Simulation summary

We ran DFT (r2SCAN) on Ba₃ZnON₂(001) surface [P4/mmm, no. 123] (Ba-terminated, with N beneath, from the bulk band edges) (remark: The ionisation energy lies outside the usual range, so it may be wrong) and found that its surface ionization potential is 1.07 eV.

We ran r2SCAN+rVV10 with HSE06 band edges on Sb vacancy in MgSnSb2 [I-42d] and found that its unpaired electron count at charge +1 is 0.00, its unpaired electron count at charge 0 is 1 and its unpaired electron count at charge -1 is 0.00.